Simulation summary

zinc-blende ZnSe by DFT (LDA) => hole effective mass (harmonic mean over directions) 0.224 m₀; vs experimental value: hole mass = 0.6 m_e (zincblende, 300 K)
PbCdSe2 (lead cadmium selenide) (space group R-3m) by PW91 => hole effective mass (harmonic mean over directions) 0.426 m₀
half-Heusler NiScSb (space group F-43m) by DFT (LDA) (remark: doubtful: the gap is so narrow that the bands may be inverted) => hole effective mass (harmonic mean over directions) 0.363 m₀
ordered MgTe0.25Se0.75 (space group Cm) by vdW-DF-C09 (remark: doubtful) => hole effective mass (harmonic mean over directions) 0.579 m₀
B1 strontium sulphide, +1.2% isotropic strain within the (001) plane by PW91 => hole effective mass (harmonic mean over directions) 0.526 m₀
rock-salt CaSe (space group Fm-3m) by optB88-vdW => hole effective mass (harmonic mean over directions) 0.396 m₀
RbLiS (rubidium lithium sulfide) (space group P4/nmm) by DFT-r2SCAN => hole effective mass (harmonic mean over directions) 1.150 m₀
BN (boron nitride) (space group Fmm2) by rev-vdW-DF2 => hole effective mass (harmonic mean over directions) 0.925 m₀
AlBP2 (space group P3m1), +0.5% biaxial strain in the (11-20) plane by DFT (LDA) (remark: doubtful: the gap is so narrow that the bands may be inverted) => hole effective mass (harmonic mean over directions) 0.405 m₀
cubic diamond (carbon), -1.6% isotropic strain within the (001) plane by WC => hole effective mass (harmonic mean over directions) 0.338 m₀, energy difference ΔE with respect to the unstrained lattice 10.60 meV/atom, mean in-plane stress (negative in compression) -19.05 GPa; vs experimental value: unstrained C (diamond, Fd-3m): hole mass = 0.75 m_e (298 K)
MgAl2HfO6 (magnesium aluminum hafnium oxide) (space group R32) by DFT-r2SCAN => hole effective mass (harmonic mean over directions) 0.845 m₀
vacancy-ordered double perovskite cesium hexachlorostannate(IV), -0.5% isotropic strain within the (001) plane by GLLB-SC (remark: doubtful) => hole effective mass (harmonic mean over directions) 2.181 m₀
Al2GaN3 (aluminum gallium nitride) (space group P-3m1) by DFT (LDA) (remark: doubtful) => hole effective mass (harmonic mean over directions) 1.358 m₀
antifluorite Li2Se (space group Fm-3m), +0.5% biaxial strain in the (001) plane by DFT-PBEsol => hole effective mass (harmonic mean over directions) 0.561 m₀, Voigt–Reuss–Hill shear modulus 26.60 GPa, Hill Young's modulus EH 63.37 GPa, energy difference ΔE with respect to the unstrained lattice 0.195 meV/atom, mean in-plane stress (negative in compression) 0.384 GPa
CuAu-ordered GaAlAs2 (space group P-4m2), +1.6% uniaxial strain along [001], other dimensions held by DFT-r2SCAN => hole effective mass (harmonic mean over directions) 0.183 m₀, energy difference ΔE with respect to the unstrained lattice 1.924 meV/atom, stress along the uniaxial loading direction (positive for tension) 1.783 GPa
ordered Al0.8Ga0.2As0.2Sb0.8 (space group Cm) by DFT-r2SCAN => hole effective mass (harmonic mean over directions) 0.187 m₀, excess enthalpy over a mechanical mixture of Cm Ga5AsSb4 and Cm Al5AsSb4 11.85 meV/atom